Computed values

Q: What does r²SCAN give for SnIrS [P21/c]?
A: The occupation n_5s per Sn atom is 1.5, the barycentre of the filled part of the Sn 5s band referenced to the valence band edge Ev is -7.64 eV, the occupation n_5p per Sn atom is 2.3, the barycentre of the filled part of the Sn 5p band referenced to the valence band edge Ev is -3.87 eV, the occupation n_5d per Ir atom is 8.0 and the barycentre of the filled part of the Ir 5d band referenced to the valence band edge Ev is -2.97 eV.

Q: What does r²SCAN give for Rh2Pt6Sn [#136]?
A: The unscreened Drude plasma frequency ħω_p is 5.07 eV, the lowest bare plasma energy over all polarisations is 4.88 eV, the −Re(ε)/Im(ε) at a wavelength of 633 nm is 0.60, the total solar absorptance of an opaque surface is 27 %, the fraction of daylight transmitted by a 10-nm-thick film is 19 % and the hyperbolic window width is 0.00 eV.

Task: estimate the r²SCAN+rVV10 result for the Mössbauer hyperfine parameters of 193Ir in iridium tetrafluoride [#64].
Answer: δ(Ir) relative to metallic Ir -2.03 mm/s

Q: What does r²SCAN+SOC give for mobile electrons in Cu2HgSnTeS3 [#8] (remark: The undoped crystal's own electrons and holes change the coefficient by 10 μV/K or more up to 10¹⁸ per cm³ at 300 K, up to 10¹⁹ at 600 K and up to 10²⁰ at 900 K, and the second set's often at heavier doping and lower temperature too. Those values hang on the gap, and on giving electrons and holes the same relaxation time. r2SCAN usually makes a gap too narrow. HSE06 gives these bands a gap of 0.51 eV)?
A: The Seebeck coefficient S at T = 900 K and doping concentration 1e+18 cm⁻³ is -68 uV/K, the Seebeck coefficient S at T = 900 K and doping concentration 1e+19 cm⁻³ is -82 uV/K and the Seebeck coefficient S at T = 900 K and doping concentration 1e+20 cm⁻³ is -116 uV/K.

Task: estimate the an independent-particle absorption spectrum (r²SCAN+U) result for Ba2CuO3 [#71].
Answer: maximum theoretical power conversion efficiency (PCE) of a solar absorber layer 100 nm thick 26.1 %

Task: estimate the r²SCAN result for Ho2ZrS5 [#62].
Answer: electron polaron coupling constant α 1.19, Eb (electron polaron) 44 meV, electron-polaron mass m_pol 0.99 m0, dimensionless Fröhlich hole–phonon coupling constant 0.993, hole polaron binding energy 37 meV and polaron-renormalized hole effective mass 0.67 m0

Task: estimate the r²SCAN result for K2P2O5F2 [#15].
Answer: Bader partial charge averaged over K sites 0.90 e, Bader partial charge averaged over P sites 3.86 e, Bader partial charge averaged over O sites -1.57 e and Bader partial charge averaged over F sites -0.85 e

Task: estimate the r²SCAN result for ThZnAsN [R-3m].
Answer: minimum Th–N interatomic distance 2.35 angstrom and minimum Zn–As interatomic distance 2.47 angstrom

Q: What does HSE give for LiPuH2Cl8 [P-1]?
A: The computed smallest valence-to-conduction band separation at the same k-point is 2.37 eV.

Q: What does GGA-PBEsol give for Hf2NbTiN4 [#25]?
A: The ΔHf is -1.71 eV per atom.

Q: What does r²SCAN give for Hf3RuAl3Ge2 [#189]?
A: The minimum Ru–Al interatomic distance is 2.55 angstrom, the minimum Al–Ge interatomic distance is 2.59 angstrom and the minimum Hf–Ru interatomic distance is 2.75 angstrom.

Q: What does r²SCAN give for Eu2(CN2)Cl2 [C2/m]?
A: The Bader partial charge averaged over Eu sites is 1.60 e, the Bader partial charge averaged over C sites is 1.72 e, the Bader partial charge averaged over N sites is -1.64 e and the Bader partial charge averaged over Cl sites is -0.81 e.